| compound | space group | theory | remark | net magnetic moment per formula unit [μB] |
|---|---|---|---|---|
| Fe<sub>2</sub>Co<sub>6</sub>NiSi<sub>3</sub> | I4/mmm | DFT (PBEsol) | another spin order may be lower | 11.96 |